First-principles data

Task: estimate the r2SCAN meta-GGA result for HfGe (P63/mmc).
Answer: Hf 5d contribution to N(EF) in states per eV per Hf atom 0.20, Ge 4s contribution to N(EF) in states per eV per Ge atom 0.002 and Ge 4p contribution to N(EF) in states per eV per Ge atom 0.027

Task: estimate the r2SCAN+rVV10 result for Ba2Au2BiSb (P-6m2).
Answer: Ba 5d contribution to N(EF) in states per eV per Ba atom 0.019, Au 5d contribution to N(EF) in states per eV per Au atom 0.013, Bi 6s contribution to N(EF) in states per eV per Bi atom 0.003, Bi 6p contribution to N(EF) in states per eV per Bi atom 0.067, Sb 5s contribution to N(EF) in states per eV per Sb atom 0.009 and Sb 5p contribution to N(EF) in states per eV per Sb atom 0.034

Q: What does r2SCAN+rVV10 give for Pd3Se4 (R-3m)?
A: The Pd 4d contribution to N(EF) in states per eV per Pd atom is 0.23 and the Se 4p contribution to N(EF) in states per eV per Se atom is 0.41.

Task: estimate the r2SCAN meta-GGA result for Ir2TiSi (Cmcm).
Answer: Ir 5d contribution to N(EF) in states per eV per Ir atom 0.31, Ti 3d contribution to N(EF) in states per eV per Ti atom 0.54 and Si 3p contribution to N(EF) in states per eV per Si atom 0.071